## Ti2Zn2GaAl3 (Cmmm)
r²SCAN results
unit cell volume: 239.5 Å³
number of formula units Z: 2
volume per atom: 14.97 Å³

## CdGeP2 (Amm2)
GGA-PBEsol results
unit cell volume (Z = 8): 725.0 Å³